vdW-DF-cx gives TiNi3 (space group Pmmn) a volume of the unit cell (Z = 2) of 91.23 Å³.
r²SCAN gives tetragonal MgAu$_{2}$Sn (space group P4/mmm, tetragonal) a unit-cell volume (Z = 1) of 76.88 Å³.
GGA-PBEsol gives Fe3Co3Ni4 (space group P3m1) a cell volume (Z = 1) of 105.8 Å³.
GGA-PBEsol gives rhombohedral CaHfSb$_{2}$ (space group R$\bar{3}$m, rhombohedral) a unit-cell volume (hexagonal axes) of 322.8 Å³, a number of formula units Z of 3 and a volume per atom of 26.90 Å³.
r2SCAN+rVV10 predicts that rhombohedral CdCrF$_{6}$ (space group R$\bar{3}$, rhombohedral) has a cell volume V (hexagonal axes, 24 atoms) of 304.8 Å³.
MACE-MPA-0 (machine-learned potential) gives hexagonal Sb$_{2}$GaP$_{3}$ (space group P$\bar{6}$m2, hexagonal) a cell volume V (Z = 1) of 154.8 Å³.
HSE predicts that Ba2Pd3Ga (space group Pmm2) has a cell volume of 160.3 Å³ and a number of formula units Z of 1.
PET-OMat-S (machine-learned potential) gives monoclinic Fe$_{6}$CoNi$_{5}$ (space group P2/m, monoclinic) a unit cell volume of 134.4 Å³ and a number of formula units Z of 1.
SevenNet-l3i5 (machine-learned potential) gives orthorhombic Na$_{4}$Mg$_{2}$SeS$_{3}$ (space group Amm2, orthorhombic) a unit cell volume of 523.1 Å³ and a number of formula units Z of 2.
r2SCAN+rVV10 predicts that PrPd2Hg4Tl3 (space group I4/mmm) has a cell volume of 479.6 Å³ and a number of formula units Z of 2.
r2SCAN+rVV10 predicts that trigonal NiSnTe$_{3}$ (space group P3, trigonal) has a unit cell volume of 1636 Å³, a number of formula units Z of 12 and a volume per atom of 27.26 Å³.
r²SCAN predicts that tetragonal ScAg$_{2}$In$_{4}$ (space group P4/mmm, tetragonal) has a volume of the conventional unit cell (Z = 1) of 154.5 Å³.